Calculated properties

compound, symmetry, functional, result
ZnGa2, Fm-3m, PBEsol, unit cell volume 213.5 Å³; number of formula units Z 4
Li2NiO3, Immm, r2SCAN, unit cell volume (12 atoms) 93.96 Å³